crystal & functional & remark & calculated E$_{g}$ of the dielectric [eV] \\
\hline
film of a-Zr$_{0.8}$La$_{0.2}$O$_{1.9}$ on 4H-SiC & dielectric-dependent PBE0 & a learned potential made the glass & 5.71 \\
amorphous Dy0.8Al0.2O1.5 on monolayer MoS2 & dielectric-dependent PBE0 & a learned potential made the glass; this method failed its lab check; 4f levels left out & 5.733 \\
film of a-Nb$_{0.6}$Hf$_{0.4}$O$_{2.3}$ on GaN & dielectric-dependent PBE0 & a learned potential made the glass & 5.210 \\
film of a-GeO$_{2}$ on Si & dielectric-dependent PBE0 & a learned potential made the glass; this method failed its lab check & 6.645 \\
film of a-Tm$_{0.9}$Hf$_{0.1}$O$_{1.55}$ on 4H-SiC & dielectric-dependent PBE0 & a learned potential made the glass; 4f levels left out & 5.868 \\
amorphous Ba0.8Ga0.2O0.94N0.1 on GaN & dielectric-dependent PBE0 & a learned potential made the glass & 2.946 \\
amorphous P0.8Be0.2O2.2 on InAlAs2 & dielectric-dependent PBE0 & a learned potential made the glass; this method failed its lab check & 9.479 \\
film of a-Ga$_{0.7}$P$_{0.3}$O$_{1.8}$ on Si & dielectric-dependent PBE0 & a learned potential made the glass; this method failed its lab check & 6.659 \\
film of a-Ti$_{0.8}$Hf$_{0.2}$O$_{1.45}$N$_{0.36}$ on GaN & dielectric-dependent PBE0 & a learned potential made the glass & 3.816 \\
film of a-Ta$_{2}$O$_{5}$ on monolayer MoSe$_{2}$ & dielectric-dependent PBE0 & a learned potential made the glass; this method failed its lab check & 5.679 \\
film of a-Ho$_{0.7}$Mg$_{0.3}$O$_{1.35}$ on Si$_{3}$Ge & dielectric-dependent PBE0 & a learned potential made the glass; this method failed its lab check; 4f levels left out & 5.542 \\
film of a-Ti$_{0.9}$Sc$_{0.1}$O$_{1.95}$ on monolayer MoTe$_{2}$ & dielectric-dependent PBE0 & a learned potential made the glass; this method failed its lab check & 4.767 \\
amorphous Sc0.8Ta0.2O1.7 on InAs & dielectric-dependent PBE0 & a learned potential made the glass; this method failed its lab check & 5.807 \\
amorphous Hf0.7Nb0.3O1.56N0.39 on SiGe3 & dielectric-dependent PBE0 & a learned potential made the glass; this method failed its lab check & 4.107 \\
film of a-Ti$_{0.6}$Si$_{0.4}$O$_{1.45}$N$_{0.36}$ on GaN & dielectric-dependent PBE0 & a learned potential made the glass & 4.721 \\
film of a-Si$_{0.9}$Ba$_{0.1}$O$_{1.38}$N$_{0.35}$ on GaN & dielectric-dependent PBE0 & a learned potential made the glass & 7.128 \\
film of a-Al$_{0.6}$B$_{0.4}$O$_{0.91}$N$_{0.39}$ on GaN & dielectric-dependent PBE0 & a learned potential made the glass & 6.43 \\
film of a-Si$_{0.8}$Hf$_{0.2}$O$_{2}$ on SiGe & dielectric-dependent PBE0 & a learned potential made the glass; this method failed its lab check & 8.956 \\
film of a-B$_{2}$O$_{3}$ on InAlAs$_{2}$ & dielectric-dependent PBE0 & a learned potential made the glass; this method failed its lab check & 10.383 \\